DFT results

r2SCAN predicts that Pt3Ba2O8 (#12) has an electron DOS effective mass of 6.4 m_e, an effective density of states in the conduction band at 300 K of 4e+20 cm^-3, an energy of the next conduction band above the lowest one of 0.29 eV, a hole effective mass of 2.3 m_e, a m_dh* of 2.9 m_e and a N_V (300 K) of 1.3e+20 cm^-3.

r2SCAN+rVV10 gives monolayer PtSe2 on Ag(111) an unrelaxed separation energy per unit area of 0.886 J/m², an interfacial separation d_int of 2.563 Å and a contact work function of 4.413 eV.